Calculated properties

We ran MS-PBEl on VTa5 (P-3m1, No. 164) and found that its unit cell volume is 102.5 Å³ and its number of atoms in the cell is 6. We ran r2SCAN+rVV10 on SnCs2SiTe4 (P2_1/c, No. 14) and found that its volume of the unit cell is 1273 Å³, its number of formula units Z is 4 and its volume per atom is 39.79 Å³. We ran PBEsol on wurtzite CdS (P63mc) and found that its unit cell volume (Z = 2) is 99.64 Å³. We ran revPBE on copper(II) sulfide (P4_2/mmc, No. 131) and found that its conventional cell volume is 76.44 Å³, its number of atoms in the cell is 4 and its volume per atom is 19.11 Å³. We ran LDA on Cs2K3LiF6 (C2) and found that its volume of the conventional unit cell (24 atoms) is 435.2 Å³. We ran PET-OMat-S (machine-learned potential) on Al2TiAg (P-6m2, No. 187) and found that its cell volume V is 66.57 Å³ and its number of formula units Z is 1. When Au3Sb4Sn2 (P-3m1, No. 164) is calculated with PET-OMat-S (machine-learned potential), the cell volume is 240.5 Å³ and the number of atoms in the cell is 9. When Ga2TaGe2 (Pmma, No. 51) is calculated with r2SCAN, the unit-cell volume (Z = 16) is 1448 Å³. When MoTiZrO6 (Cm, No. 8) is calculated with r2SCAN, the conventional cell volume is 191.6 Å³, the number of atoms in the cell is 18 and the volume per atom is 10.64 Å³. When Sn2HfPb4TeO13 (P2_1, No. 4) is calculated with r2SCAN, the unit cell volume is 607.3 Å³, the number of formula units Z is 2 and the volume per atom is 14.46 Å³. When Be4CsAs3 (P4/mmm, No. 123) is calculated with r2SCAN+rVV10, the conventional cell volume is 148.4 Å³ and the number of atoms in the cell is 8. When SiWO5 (Pm, No. 6) is calculated with PBEsol, the cell volume is 94.46 Å³, the number of atoms in the cell is 7 and the volume per atom is 13.49 Å³. When TiRh (P-6m2) is calculated with PET-MAD-S 1.6 (machine-learned potential), the conventional cell volume is 30.10 Å³ and the number of atoms in the cell is 2. When rutile-type PdF2 (P42/mnm) is calculated with CHGNet 0.3.0 (machine-learned potential), the unit cell volume is 83.08 Å³ and the number of formula units Z is 2. When ZrScP2 (Imma, No. 74) is calculated with r2SCAN, the cell volume is 595.5 Å³ and the number of atoms in the cell is 32. When PbScS2 (P4/mmm, No. 123) is calculated with PET-OMAD-S (machine-learned potential), the unit cell volume is 86.37 Å³ and the number of atoms in the cell is 4. When Pd5La (P6/mmm, No. 191) is calculated with MACE-MPA-0 (machine-learned potential), the unit-cell volume is 114.9 Å³, the number of atoms in the cell is 6 and the volume per atom is 19.15 Å³. We ran LDA on orthorhombic osmium diboride and found that its volume of the unit cell is 54.01 Å³ and its number of atoms in the cell is 6. When alpha-HgI2 (P42/nmc) is calculated with r2SCAN+rVV10, the volume of the unit cell is 241.4 Å³, the number of atoms in the cell is 6 and the volume per atom is 40.23 Å³. We ran r2SCAN on CoMoP2 (P6_3/mmc, No. 194) and found that its unit cell volume is 104.4 Å³ and its number of formula units Z is 2. When Y4NiCu3 (P4/mmm) is calculated with TM, the conventional cell volume is 159.7 Å³, the number of atoms in the cell is 8 and the volume per atom is 19.96 Å³. When Ti2BiScO6 (R3, No. 146) is calculated with SevenNet-l3i5 (machine-learned potential), the conventional cell volume (hexagonal axes, Z = 3) is 357.5 Å³. We ran PBEsol on Ir10MoV (Imm2, No. 44) and found that its volume of the unit cell is 336.6 Å³ and its number of atoms in the cell is 24. We ran r2SCAN+rVV10 on Mo3InS3 (P6_3/m, No. 176) and found that its cell volume V (14 atoms) is 280.0 Å³.